Computed values

Formula, Space group, Case, Theory, Result
BaAsF, Cmcm, -, HSE06 with spin–orbit coupling, "conductivity-to-relaxation-time ratio (undoped, c direction, 300 K) 620 ×10¹⁸ per Ω m s; conductivity-to-relaxation-time ratio (undoped, c direction, 600 K) 640 ×10¹⁸ per Ω m s; conductivity-to-relaxation-time ratio (undoped, c direction, 900 K) 640 ×10¹⁸ per Ω m s"
copper aluminum tin selenide (CuAlSnSe4), I-4, -, PET-MAD-S 1.6 (machine-learned potential), heat of formation -0.61 eV atom⁻¹
C12H12CuN12, C2/c, -, r2SCAN+rVV10, B_0 18 GPa
NaSrLaBr6, P3, -, evGW0@r2SCAN, calculated VBM–CBM gap 6.72 eV
BaVAs2O8, P2_1/c, "(110) surface plane, terminated by Ba over O", r2SCAN+U, displacement of surface barium atoms away from the middle of the slab -0.70 angstrom
bismuth indium gallium selenide (BiIn2GaSe6), C2/c, -, r2SCAN+rVV10, main component V_zz of the EFG tensor at Bi -10.1 ×10²¹ V/m²; Bi-site field-gradient asymmetry parameter 0.85; size of the Bi NMR quadrupolar coupling C_Q 103 MHz; frequency of the uppermost Bi NQR line 16.1 MHz; main component V_zz of the EFG tensor at In -12.8 ×10²¹ V/m²; In-site field-gradient asymmetry parameter 0.54
Ba3Ga2(HPO3)6, R-3, -, r2SCAN shifted to the HSE06 gap, static index of refraction (electronic only) 1.65; high-frequency dielectric constant ε_∞ 2.72; n(589 nm) 1.67; double refraction at long wavelengths 0.005; double refraction for 589 nm light 0.005; Abbe's number 67
CaZrIr intermetallic, P4/nmm, -, r2SCAN, density of states at the Fermi level with spin-orbit coupling 1.20 per eV per atom; SOC-corrected cohesive energy 5.31 eV atom⁻¹